YNiRuP2 (I-4m2) by DFT (r2SCAN) => field gradient Vzz (Ru) -2.51 ×10²¹ V/m², field gradient's asymmetry (Ru) 0.00, quadrupole coupling size (Ru) 27.9 MHz, highest NQR line (Ru) 8.36 MHz, field gradient Vzz (P) 4.95 ×10²¹ V/m², field gradient's asymmetry (P) 0.41
HfGeCl6 (P-31c) by r2SCAN+rVV10 => field gradient Vzz (Hf) 1.53 ×10²¹ V/m², field gradient's asymmetry (Hf) 0.00, quadrupole coupling size (Hf) 125 MHz, highest NQR line (Hf) 26.8 MHz, field gradient Vzz (Ge) 0.41 ×10²¹ V/m², field gradient's asymmetry (Ge) 0.00
Cs2PbBr2F2 (I4/mmm) by r2SCAN+rVV10 => field gradient Vzz (Br) 9.97 ×10²¹ V/m², field gradient's asymmetry (Br) 0.00, quadrupole coupling size (Br) 74.4 MHz, highest NQR line (Br) 37.2 MHz, field gradient Vzz (F) 5.13 ×10²¹ V/m², field gradient's asymmetry (F) 0.18
CrPd5 (P-62m) by DFT (r2SCAN) => field gradient Vzz (Cr) -0.22 ×10²¹ V/m², field gradient's asymmetry (Cr) 0.00, quadrupole coupling size (Cr) 0.809 MHz, highest NQR line (Cr) 0.404 MHz
Ag5Mn2F12 (C2/m) by r2SCAN+U => field gradient Vzz (Mn) 4.91 ×10²¹ V/m², field gradient's asymmetry (Mn) 0.03, quadrupole coupling size (Mn) 39.1 MHz, highest NQR line (Mn) 11.7 MHz
V5Fe4Ru (P4/mmm) by DFT (r2SCAN) => field gradient Vzz (Ru) 1.51 ×10²¹ V/m², field gradient's asymmetry (Ru) 0.00, quadrupole coupling size (Ru) 16.8 MHz, highest NQR line (Ru) 5.05 MHz
MgIn4Ga4 (I4/mmm) by DFT (r2SCAN) => field gradient Vzz (Mg) -0.07 ×10²¹ V/m², field gradient's asymmetry (Mg) 0.00, quadrupole coupling size (Mg) 0.316 MHz, highest NQR line (Mg) 0.095 MHz, field gradient Vzz (In) 2.65 ×10²¹ V/m², field gradient's asymmetry (In) 0.79
ordered CsI0.625Br0.375 (R-3m) by r2SCAN+rVV10 => field gradient Vzz (Br) 0.65 ×10²¹ V/m², field gradient's asymmetry (Br) 0.93, quadrupole coupling size (Br) 4.83 MHz, highest NQR line (Br) 2.74 MHz